{"formula": "wolframite-type InVO4", "sg": "P2/c, #13", "case": "under biaxial strain of +1.5% in the (001) plane", "xc": "MACE-MPA-0 (machine-learned potential)", "strain-induced change in total energy [meV per atom]": 3.675, "mean in-plane stress (negative in compression) [GPa]": 3.299}
{"formula": "TiSnS4", "sg": "P-3m1, #164", "case": "under biaxial strain of +1.5% in the (0001) plane", "xc": "r2SCAN+D3(BJ)", "strain-induced change in total energy [meV per atom]": 4.802, "mean in-plane stress (negative in compression) [GPa]": 2.436}
{"formula": "Cs4AuCuAs2", "sg": "C2/m, #12", "case": "+1.5% uniaxial deformation along [100]", "xc": "DFT-PBEsol", "strain-induced change in total energy [meV per atom]": 0.420, "stress along the uniaxial loading direction (positive for tension) [GPa]": 0.266}
{"formula": "Sr2P2O7", "sg": "C2/m, #12", "case": "strained +1.12% in shear between [001] and [010]", "xc": "DFT-r2SCAN", "strain-induced change in total energy [meV per atom]": 0.176, "shear stress [GPa]": 0.342}
{"formula": "Sc2GeO5", "sg": "C2/c, #15", "case": "+2% [010] uniaxial strain, lateral dimensions fixed", "xc": "DFT-r2SCAN", "strain-induced change in total energy [meV per atom]": 3.954, "stress along the uniaxial loading direction (positive for tension) [GPa]": 4.921}
{"formula": "Bi2OS2", "sg": "Ibam, #72", "case": "strained +3% in shear between [100] and [001]", "xc": "r2SCAN+D3(BJ)", "strain-induced change in total energy [meV per atom]": 0.858, "shear stress [GPa]": 0.547}
{"formula": "Mg5ZnTe6", "sg": "P-31m, #162", "case": "+2% [0001] uniaxial strain, lateral dimensions fixed", "xc": "DFT-r2SCAN", "strain-induced change in total energy [meV per atom]": 3.200, "stress along the uniaxial loading direction (positive for tension) [GPa]": 1.948}
{"formula": "Mg2Cu3SbO6", "sg": "R-3c, #167", "case": "-2.4% biaxial strain parallel to (10-10), zero out-of-plane strain", "xc": "DFT-r2SCAN", "strain-induced change in total energy [meV per atom]": 19.08, "mean in-plane stress (negative in compression) [GPa]": -10.95}
{"formula": "BeZnTe2", "sg": "P-4m2, #115", "case": "+0.8% uniaxial deformation along [110]", "xc": "DFT-r2SCAN", "strain-induced change in total energy [meV per atom]": 0.139, "stress along the uniaxial loading direction (positive for tension) [GPa]": 0.460}
{"formula": "Sb4Te3", "sg": "R-3m, #166", "case": "strained +3.6% in shear between [11-20] and [0001]", "xc": "DFT (LDA)", "strain-induced change in total energy [meV per atom]": 5.712, "shear stress [GPa]": 1.682}
{"formula": "roquesite (CuInS2)", "case": "+2% uniaxial deformation along [100]", "xc": "DFT-PBEsol", "strain-induced change in total energy [meV per atom]": 1.098, "stress along the uniaxial loading direction (positive for tension) [GPa]": 0.915}
{"formula": "W2Ta3Ni", "sg": "P4/mmm, #123", "case": "strained +2.25% in shear between [001] and [100]", "xc": "EAM (force field)", "strain-induced change in total energy [meV per atom]": 2.703, "shear stress [GPa]": 2.379}
{"formula": "Pd7Al", "sg": "I4/mmm, #139", "case": "under biaxial strain of -0.8% in the (001) plane", "xc": "DFT-PBEsol", "remark": "doubtful", "strain-induced change in total energy [meV per atom]": 0.916}
{"formula": "PbHg3SSe3", "sg": "P3m1", "case": "-4.5% biaxial strain in the (0001) plane", "xc": "vdW-DF3-opt2", "strain-induced change in total energy [meV per atom]": 25.50, "mean in-plane stress (negative in compression) [GPa]": -2.968}
{"formula": "CoNiCu3", "sg": "Cm, #8", "case": "strained +5.4% in shear between [001] and [010]", "xc": "MACE-MPA-0 (machine-learned potential)", "strain-induced change in total energy [meV per atom]": 9.969, "shear stress [GPa]": 5.077}
{"formula": "delafossite CuInO2", "case": "strained +3% in shear between [1-100] and [11-20]", "xc": "DFT-r2SCAN", "strain-induced change in total energy [meV per atom]": 2.093, "shear stress [GPa]": 1.635}
{"formula": "HfNb2Mo", "sg": "P4/mmm", "case": "+1.5% shear strain between [001] and [100]", "xc": "PET-OMAD-S (machine-learned potential)", "strain-induced change in total energy [meV per atom]": 0.455, "shear stress [GPa]": 0.548}
{"formula": "Fe6ZnGe", "sg": "P4/mmm, #123", "case": "+1.6% biaxial strain parallel to (001), zero out-of-plane strain", "xc": "SevenNet-0 (machine-learned potential)", "strain-induced change in total energy [meV per atom]": 7.303, "mean in-plane stress (negative in compression) [GPa]": 5.757}
{"formula": "SnPbGe4S2Te4", "sg": "Cm", "case": "+3% biaxial strain in the (001) plane", "xc": "DFT-r2SCAN", "strain-induced change in total energy [meV per atom]": 6.798, "mean in-plane stress (negative in compression) [GPa]": 1.254}
{"formula": "LaIn2BiSe4", "sg": "P2/m", "case": "-1.2% biaxial strain in the (010) plane", "xc": "MACE-MPA-0 (machine-learned potential)", "strain-induced change in total energy [meV per atom]": 1.711, "mean in-plane stress (negative in compression) [GPa]": -0.737}
{"formula": "Sc2GaF9", "sg": "P-3m1, #164", "case": "-1.2% uniaxial deformation along [0001]", "xc": "DFT-PBEsol", "strain-induced change in total energy [meV per atom]": 0.436, "stress along the uniaxial loading direction (positive for tension) [GPa]": -0.738}
{"formula": "β-cristobalite SiO2", "sg": "I-42d, #122", "case": "-1% uniaxial deformation along [110]", "xc": "BKS (force field)", "strain-induced change in total energy [meV per atom]": 0.281, "stress along the uniaxial loading direction (positive for tension) [GPa]": -0.406}
{"formula": "MgAl2O4 spinel", "sg": "Fd-3m", "case": "+1% uniaxial strain along [110]", "xc": "DFT-PBEsol", "strain-induced change in total energy [meV per atom]": 0.761, "stress along the uniaxial loading direction (positive for tension) [GPa]": 2.553}
{"formula": "LuBiC3N6", "sg": "R3, #146", "case": "under biaxial strain of +1% in the (0001) plane", "xc": "PET-OMat-S (machine-learned potential)", "strain-induced change in total energy [meV per atom]": 0.808, "mean in-plane stress (negative in compression) [GPa]": 0.766}
{"formula": "Ti3Si4C7", "sg": "R3m", "case": "+1.6% biaxial strain in the (0001) plane", "xc": "SevenNet-l3i5+D3(BJ) (machine-learned potential)", "strain-induced change in total energy [meV per atom]": 6.010, "mean in-plane stress (negative in compression) [GPa]": 5.235}
{"formula": "LaLuO3", "sg": "P3m1, #156", "case": "+1.5% uniaxial deformation along [11-20]", "xc": "PET-OMAD-S (machine-learned potential)", "remark": "doubtful: it relaxed to a cell whose proportions differ from the given one's by over 8%", "strain-induced change in total energy [meV per atom]": 2.683, "stress along the uniaxial loading direction (positive for tension) [GPa]": 4.186}
{"formula": "VPd2Pt", "sg": "P4/mmm, #123", "case": "under biaxial strain of -0.8% in the (100) plane", "xc": "SevenNet-l3i5 (machine-learned potential)", "strain-induced change in total energy [meV per atom]": 1.395, "mean in-plane stress (negative in compression) [GPa]": -1.900}
{"formula": "Sc5AgS8", "sg": "F-43m, #216", "case": "+1% biaxial strain parallel to (111), zero out-of-plane strain", "xc": "DFT-r2SCAN", "strain-induced change in total energy [meV per atom]": 2.141, "mean in-plane stress (negative in compression) [GPa]": 1.667}
{"formula": "SrPbGe2O6", "sg": "Fm-3m, #225", "case": "-1.5% uniaxial deformation along [111]", "xc": "rVV10", "strain-induced change in total energy [meV per atom]": 2.717, "stress along the uniaxial loading direction (positive for tension) [GPa]": -4.737}
{"formula": "K2SnHfSe4", "sg": "P2/m, #10", "case": "strained +1.12% in shear between [100] and [010]", "xc": "r2SCAN+SOC", "strain-induced change in total energy [meV per atom]": 0.349, "shear stress [GPa]": 0.354}
{"formula": "B1 BaO", "case": "under biaxial strain of -0.5% in the (001) plane", "xc": "PET-OMat-S (machine-learned potential)", "strain-induced change in total energy [meV per atom]": 0.475, "mean in-plane stress (negative in compression) [GPa]": -0.701}
{"formula": "Ti2Fe", "sg": "I4/mmm", "case": "+1.5% biaxial strain in the (110) plane", "xc": "PET-OMat-S (machine-learned potential)", "strain-induced change in total energy [meV per atom]": 3.644, "mean in-plane stress (negative in compression) [GPa]": 2.647}